{"formula": "monoclinic RbAu(IO3)4", "sg": "C2, no. 5", "xc": "DFT (r2SCAN)", "max. EO coefficient rij [pm/V]": 9.05, "maximum electro-optic figure of merit n³r [pm/V]": 67.8, "largest n³r divided by the dielectric constant along the field [pm/V]": 8.12}
{"formula": "cubic HfAuIn", "sg": "F-43m, no. 216", "xc": "DFT (r2SCAN)", "max. EO coefficient rij [pm/V]": 2.28, "maximum electro-optic figure of merit n³r [pm/V]": 186, "largest n³r divided by the dielectric constant along the field [pm/V]": 8.50, "n": 4.34}